Calculated properties

According to r²SCAN, TeF4 (space group #15) has a r2SCAN gap without the coupling of 4.56 eV.